r2SCAN+rVV10 predicts that Cl2 Ge1 Te1 (#11) has a minimum plasma energy over polarizations of 0.01 eV, an E$_p$,mid/E$_p$,max of the three principal plasma energies of 0.93, a flat-surface absorptance averaged over the solar spectrum of 68 %, a luminous transmittance in daylight (200 nm film) of 0.00 %, a LSPR quality factor −ε′/ε″ (λ = 555 nm) of 0.00 and an optical reflectivity at a wavelength of 555 nm of 34 %.
HSE06 + SOC predicts that p-type carriers in ytterbium diiodide (YbI$_2$) (#164) (remark: The holes are so heavy that they may hop rather than move in bands, which the calculation assumes) has a maximum S²σ/τ at 300 K of 6.3 ×10¹⁰ W/(m K² s), a maximum S²σ/τ at 600 K of 3.6 ×10¹⁰ W/(m K² s) and a maximum S²σ/τ at 900 K of 2.4 ×10¹⁰ W/(m K² s).
r2SCAN gives Al2 Ir2 Ni1 Ti2 V1 (#115) a stiffness matrix element C$_{11}$ of 361 GPa, a stiffness matrix element C$_{12}$ of 81.7 GPa, a stiffness matrix element C$_{13}$ of 154 GPa, a stiffness matrix element C$_{33}$ of 289 GPa, a stiffness matrix element C$_{44}$ of 141 GPa and a stiffness matrix element C$_{66}$ of 71.5 GPa.
r2SCAN gives Au1 Ca1 Rh1 (#74) a minimum Rh–Rh interatomic distance of 2.71 Å, a shortest Rh–Au bond length of 2.72 Å and a shortest Ca–Rh bond length of 3.12 Å.
r2SCAN predicts that Y4Zr3O12 (P-1) has an average Bader volume per Y atom of 12.2 Å3, an average Bader volume per Zr atom of 10.4 Å3 and an average Bader volume per O atom of 14.2 Å3.
r2SCAN+rVV10 predicts that C7H5LaO7S (P-1) has a m*$_h$ (12° off [1−1−1]) of 5.9 mₑ, a m*$_h$ (17° off [111]) of 10 mₑ and a m*$_h$ (16° off [01−1]) of 31 mₑ.
HSE06 gives Mg on C's site next to Si on C's site in C (Fd-3m) an association energy (E$_F$ at the VBM, energy cost of separating the pair) of 1.24 eV, an association energy (E$_F$ at midgap, energy cost of separating the pair) of 1.86 eV, an association energy (E$_F$ at the CBM, energy cost of separating the pair) of -1.62 eV and an association energy (neutral pair from neutral constituents, energy cost of separating the pair) of 2.41 eV.
r2SCAN+SOC predicts that Hg3 La2 Si2 Zn3 (#5) has a density of states N(E) averaged over approximately E$_F$ ± 0.4 eV of 0.270 states/eV per atom and an alloy formation enthalpy from the I4mm parent compounds LaZn$_3$Si and LaHg$_3$Si of -19.27 meV per atom.
r2SCAN gives In3 Ta1 Ti4 (#139) an E$_{form}$ of -0.20 eV per atom.
CHGNet 0.3.0 (machine-learned potential) gives Cu1 Ni1 Y1 Zn1 (#160) (under uniaxial strain of +2% in the [11-20] direction, other dimensions fixed) a strain-induced change in total energy of 2.754 meV per atom and a uniaxial stress (tension positive) of 2.471 GPa.
r2SCAN gives Pd4 Rh4 Te1 Zn6 (#99) a ρ of 10.25 g/cc, an energy above the lowest-energy combination of other phases of 51 meV per atom, an energy of cohesion of 3.75 eV per atom and a DOS at E$_F$ of 0.27 per eV per atom.
derived from AMSET without the carriers' screening of phonons (r2SCAN's bands fitted to HSE06's, with spin-orbit coupling), and from the phonons' Boltzmann equation (r2SCAN+rVV10) gives Ga2 Ru1 (#70) a ZT_max (p-type, T = 600 K, κ$_{ph}$ scaled from 300 K) of 0.208.
r2SCAN gives RaPtTeO6 (P312) an EFG V$_{zz}$ (Ra) of -44.3 ×10²¹ V/m², a η of the EFG at Ra of 0.00, an EFG V$_{zz}$ (Te) of 6.83 ×10²¹ V/m², a η of the EFG at Te of 0.00, an EFG V$_{zz}$ (O) of -12.8 ×10²¹ V/m² and a η of the EFG at O of 0.71.
r2SCAN+rVV10 predicts that Hf1 Sr1 Te3 (#12) has an rms atomic displacement of strontium per Cartesian direction at 0 K of 0.047 Å, an rms atomic displacement of hafnium per Cartesian direction at 0 K of 0.038 Å and an rms atomic displacement of tellurium per Cartesian direction at 0 K of 0.041 Å.
DD-RSH-CAM gives a Zr antisite on the Hf site in Hf1 O8 Zr3 (#1) a (+2/0) thermodynamic transition level above the valence band edge of 1.38 eV and a (+2/0) thermodynamic transition level below the conduction band edge of 5.17 eV.
r2SCAN predicts that Ir5 O15 Sr6 (#155) has a ratio of bulk modulus to shear modulus of 2.57, a longitudinal elastic wave velocity (v$_l$) of 4.47 km/s, a transverse speed of sound of 2.26 km/s, a Debye sound velocity v$_D$ of 2.54 km/s, a θ$_{Debye}$ of 316 K and a minimum phonon thermal conductivity of 0.87 W/m·K.